PrNiB2 [Amm2] by DFT (PBEsol) (remark: not the ground state) -> volume of the conventional unit cell 109.8 Å³, number of atoms in the cell 8
LaOs4Sb12 [Im-3] by B3LYP -> unit cell volume (Z = 2) 852.0 Å³
TiNbRu2 [P4/mmm] by DFT (PBE) -> conventional cell volume 61.17 Å³, number of formula units Z 1
wurtzite aluminum phosphide [P6_3mc] by DFT (r2SCAN) -> unit cell volume 82.28 Å³, number of atoms in the cell 4, volume per atom 20.57 Å³